We ran r²SCAN on Pt<sub>2</sub>YSrAs<sub>2</sub> in P6<sub>3</sub>/mmc and found that its electric field gradient V<sub>zz</sub> at Sr is -2.17 ×10²¹ V/m², its η of the EFG at Sr is 0.00, its magnitude of the Sr quadrupole coupling constant is 16.0 MHz, its highest NQR transition frequency for Sr is 2.67 MHz, its electric field gradient V<sub>zz</sub> at Y is -0.28 ×10²¹ V/m² and its η of the EFG at Y is 0.00. When positive charge carriers (holes) in HgCu<sub>2</sub>GeTeS<sub>3</sub> in Cm is calculated with r2SCAN + spin-orbit coupling (remark: The undoped crystal's own electrons and holes change the coefficient by 10 μV/K or more up to 10¹⁸ per cm³ at 300 K, up to 10¹⁹ at 600 K and up to 10²⁰ at 900 K, and the second set's often at heavier doping and lower temperature too. Those values, of which some even have their sign reversed, hang on the gap, and on giving electrons and holes the same relaxation time. r2SCAN usually makes a gap too narrow. HSE06 gives these bands a gap of 0.80 eV), the peak τ-scaled power factor σS²/τ at 300 K is 18 ×10¹⁰ W/(m K² s), the peak τ-scaled power factor σS²/τ at 600 K is 44 ×10¹⁰ W/(m K² s) and the peak τ-scaled power factor σS²/τ at 900 K is 65 ×10¹⁰ W/(m K² s). When Te7O6F30 in R-3 is calculated with HSE06+BSE, the binding energy of the lowest Q = 0 exciton is 2.131 eV, the lowest bright exciton energy is 3.152 eV and the n at 589 nm including e–h interaction is 1.632. We ran r²SCAN on ordered Mg<sub>0.5</sub>Cd<sub>0.25</sub>Zn<sub>0.25</sub>Se in P-4m2 and found that its lowest zone-center optical phonon frequency (negative if imaginary) is 43.67 cm-1, its average high-frequency dielectric constant is 5.210, its orientationally averaged refractive index in the long-wavelength limit is 2.283 and its signed birefringence (n<sub>ε</sub> − n<sub>ω</sub>) is -0.019. When LiCdBi in F-43m is calculated with r2SCAN+rVV10, the density ρ is 6.89 g/cm3, the E<sub>hull</sub> (compound itself excluded from the hull) is -38 meV/atom, the cohesive energy (E<sub>coh</sub>) is 2.15 eV per atom and the N(E<sub>F</sub>) is 0.00 per eV per atom. When Cu<sub>2</sub>Ca<sub>6</sub>Si<sub>7</sub> in C2/m is calculated with r²SCAN, the unscreened plasma energy of the conduction electrons is 3.36 eV, the minimum unscreened plasma energy over polarizations is 0.96 eV, the energy of the lowest plasmon mode is 13.92 eV, the solar absorptance of an opaque sample is 51 %, the VLT (10 nm film) is 30 % and the spectral width of the indefinite-permittivity range is 0.45 eV. We ran r²SCAN on AlPd<sub>8</sub>Ta<sub>2</sub> in Immm and found that its number of 5d electrons per tantalum atom in filled states is 3.7, its normalized first moment of the occupied Ta 5d projected density of states about E<sub>F</sub> is -3.23 eV, its number of 4d electrons per palladium atom in filled states is 9.2, its normalized first moment of the occupied Pd 4d projected density of states about E<sub>F</sub> is -3.59 eV, its number of 3p electrons per aluminum atom in filled states is 2.2 and its normalized first moment of the occupied Al 3p projected density of states about E<sub>F</sub> is -3.57 eV. We ran r²SCAN on Sr<sub>4</sub>Se<sub>3</sub> in Pm-3m and found that its bulk modulus K is 37 GPa. We ran HSE06 on C<sub>2</sub>H<sub>8</sub>CdN<sub>4</sub>O<sub>8</sub>Re<sub>2</sub>S<sub>2</sub> in P-1 and found that its computed E<sub>gap</sub> is 4.03 eV. We ran r²SCAN on IrLaSr<sub>2</sub>Ba in P4/mmm and found that its electric field gradient V<sub>zz</sub> at Sr is -10.4 ×10²¹ V/m², its magnitude of the Sr quadrupole coupling constant is 76.9 MHz, its highest NQR transition frequency for Sr is 12.8 MHz and its electric field gradient V<sub>zz</sub> at La is -8.81 ×10²¹ V/m². When a HgNa<sub>2</sub>F<sub>4</sub>(010) slab in C2/m (film 6.8 angstroms in thickness) is calculated with BEEF-vdW, the computed minimum direct band gap is 2.610 eV. When Sn<sub>8</sub>AlLa<sub>4</sub> in Pmm2 is calculated with r²SCAN, the bulk modulus K is 55 GPa. When Sr<sub>2</sub>SeO<sub>5</sub> in I4mm is calculated with r²SCAN, the energy separation between the two highest valence bands is 0.56 eV. When ordered Mg<sub>0.5</sub>Zn<sub>0.5</sub>S in I-42d is calculated with r2SCAN+D3(BJ), the average high-frequency dielectric constant is 4.507, the orientationally averaged refractive index in the long-wavelength limit is 2.123 and the signed birefringence (n<sub>ε</sub> − n<sub>ω</sub>) is 0.015. When CuNi<sub>4</sub>Co<sub>3</sub>Si<sub>16</sub> in R-3m is calculated with r²SCAN, the net magnetic moment μ is 0.00 μB per atom. When B2 AuMg in Pm-3m is calculated with r²SCAN, the computed E<sub>gap</sub> is 0.00 eV. We ran r²SCAN on Ga<sub>5</sub>Ca<sub>3</sub> in Cmcm and found that its interband ε<sub>2</sub> at 0.5 eV is 27, its interband ε<sub>2</sub> at 0.75 eV is 23, its interband ε<sub>2</sub> at 1 eV is 24, its interband ε<sub>2</sub> at 1.25 eV is 24, its interband ε<sub>2</sub> at 1.5 eV is 26 and its interband ε<sub>2</sub> at 2 eV is 27. We ran r2SCAN+rVV10 on YTb<sub>2</sub>Cs<sub>3</sub>Te<sub>6</sub> in C2/m and found that its CBM effective mass is 0.46 mₑ. We ran r2SCAN+rVV10 on C<sub>12</sub>H<sub>8</sub>N<sub>4</sub>O<sub>9</sub> in P-1 and found that its hole eff. mass (20° from bc-plane normal) is 22 mₑ. We ran r²SCAN on Ga<sub>5</sub>Cu<sub>3</sub>La<sub>2</sub> in P-4m2 and found that its small-sphere absorption in water over the 400–700 nm range is 17 μm²/μm³ and its small-sphere absorption in water over the 700–1350 nm range is 6.8 μm²/μm³. We ran PBEsol on TiMg<sub>6</sub>O<sub>8</sub> in Fm-3m (uniaxial strain ∥ [001]: +1.5%) and found that its lowest zone-center optical phonon frequency (negative if imaginary) is 182.5 cm-1. We ran r²SCAN on SrBaNF in R3m (remark: signs depend on the cell's orientation) and found that its lattice contribution to the linear electro-optic coefficient r<sub>22</sub> is 5.02 pm/V, its lattice contribution to the linear electro-optic coefficient r<sub>13</sub> is 4.65 pm/V, its lattice contribution to the linear electro-optic coefficient r<sub>51</sub> is 1.81 pm/V and its lattice contribution to the linear electro-optic coefficient r<sub>33</sub> is -1.48 pm/V. When Mg on In's site in CuInTe2 in I-42d is calculated with r2SCAN+rVV10 with HSE06 band edges, the (0/-) CTL above the VBM is 0.04 eV and the (0/-) CTL below the CBM is 0.98 eV. We ran PBEsol+DMFT at 600 K with a fixed double counting, paramagnetic on RuV<sub>7</sub>Ba<sub>3</sub>CsAs<sub>8</sub> in C2 (double counting: fixed, bands: pbesol, kelvin: 600) and found that its band gap of the paramagnetic state from DMFT is 0.0 eV, its DMFT mass enhancement is 1.79, its γ per formula unit (DMFT) is 65.5 mJ/(mol K²), its DMFT long-time local moment along one axis in the paramagnetic state, maximum over sites is 0.86 Bohr magnetons and its largest equal-time local moment along one axis in DMFT is 2.05 Bohr magnetons. We ran r2SCAN+rVV10 with HSE06 band edges on cadmium telluride (110) [F-43m]/cadmium sulfide (110) [F-43m] and found that its VBO (CdTe − CdS) is 0.86 eV and its CBO (CdTe − CdS) is 0.05 eV. As measured, the interface of CdTe with CdS has a valence band offset of 0.94 eV (in size) and a conduction band offset of 0.03 eV (CdTe's edge is the higher, approximate, actual solar-cell interface). We ran r²SCAN on RbHo(SeO4)2 in P-3 and found that its m<sub>h</sub>* (ab plane) is 9.2 mₑ and its hole mass parallel to the c-axis is 13 mₑ. We ran r²SCAN on Lu3Au3Sb4 in I-43d (at 300 K) and found that its third- to second-order force ratio F<sub>3</sub>/F<sub>2</sub> in percent at classical thermal displacements is 20, its four-phonon share of heat-carrying phonon scattering in per cent is 6 and its percent of lattice heat conduction due to interband phonon tunneling is 13. When CoNiLa<sub>2</sub>O<sub>6</sub> in R-3 is calculated with r2SCAN+U, the vibrational Helmholtz free energy at 50 K is 58 meV/atom, the vibrational Helmholtz free energy at 100 K is 56 meV/atom, the vibrational Helmholtz free energy at 200 K is 46 meV/atom, the vibrational Helmholtz free energy at 298 K is 28 meV/atom, the vibrational Helmholtz free energy at 600 K is -65 meV/atom and the vibrational Helmholtz free energy at 1000 K is -245 meV/atom. We ran r2SCAN+rVV10 on P6/mmm La10Si8O3(10-10) on Pnma GeSe(100) and found that its minimum interfacial distance is 2.47 angstrom and its interfacial dipole is -1.11 eV. When Rb3TiCl6 in C2/c is calculated with r2SCAN+U+rVV10, the energy above the ground-state hull is 0.0 meV/atom and the density ρ is 2.98 g/cm3. When W2VS3Se3 in Cm (-3% biaxial strain in the (100) plane) is calculated with mBEEF, the DOS within ~0.2 eV of E<sub>F</sub> is 0.389 states/eV per atom. We ran r²SCAN on Co<sub>3</sub>Ge<sub>7</sub> in Im-3m and found that its computed E<sub>gap</sub> is 0.00 eV.